Computed values

compound  symmetry  case  theory  remark  result
Cd3Hg3S2Te4  P3m1  -  DFT (r2SCAN)  -  softest optical mode frequency at q = 0 (negative if unstable) 15.47 cm⁻¹
Nb6OsPt  Pm-3  (201) surface  DFT (r2SCAN)  -  surface energy per unit area 2.78 J/m²
Mg2 Na3 O16 P5  No. 13  -  r2SCAN shifted to the HSE06 gap  -  principal index of refraction at λ = 589 nm with vibration direction 25° from c 1.53; refractive index n along [010] at λ = 589 nm 1.53; refractive index at 589 nm in a direction 25° from the a axis 1.55
Ca2FePt2  Immm  -  DFT (r2SCAN)  -  largest sphere-integrated spin magnetisation 3.14 μB
Rb2CaSn2Se4  C2/m  -  r2SCAN+rVV10 shifted to the HSE06 gap  -  n(0) 2.73; high-frequency dielectric constant 7.46; real part of the complex refractive index at 589 nm 3.74; long-wavelength Δn 0.628; double refraction for 589 nm light 2.919; direct absorption edge (α = 1 μm⁻¹) 1.32 eV
ordered Cs0.4Rb0.6Br  No. 12  Ho on the Rb site (Ho(Rb)), Wyckoff position 2a (0, 0, 0)  hybrid DFT (HSE06)  further charges may be stable; 4f levels left out  double donor level (+1/+2) above E_v 4.35 eV; double donor level (+1/+2) below E_c 0.85 eV
Hf1 O6 Pd2  No. 31  -  DFT (r2SCAN)  -  ρ 7.74 g/cm3; cohesive energy (E_coh) 5.05 eV per atom
Cu4 Rh1 Zn5  No. 123  -  DFT (r2SCAN)  -  first-neighbor distance r(Cu–Zn) 2.52 angstrom; first-neighbor distance r(Rh–Zn) 2.57 angstrom